DFT results

the thallium indium oxide TlInO2 (R32, No. 155) was studied in HSE06, where its computed least direct gap equals 2.87 eV and its computed band gap with spin-orbit coupling equals 2.65 eV.
Within HSE06, (C4H4N2)(C2I2) (P-1, No. 2) is found to have a computed least direct gap of 3.51 eV.